First-principles data

We ran HSE on Ga₆NP₄As (P3m1) and found that its unit cell volume is 230.4 Å³ and its number of formula units Z is 1. When Cs2NbOCl5 (I4mm) is calculated with r²SCAN, the unit cell volume is 549.4 Å³ and the number of formula units Z is 2. When BaAsH (P2₁/m) is calculated with rSCAN, the unit cell volume (6 atoms) is 158.4 Å³. We ran GGA-PBE on AlAg (P4/mmm) and found that its unit cell volume (2 atoms) is 34.00 Å³ and its volume per atom is 17.00 Å³.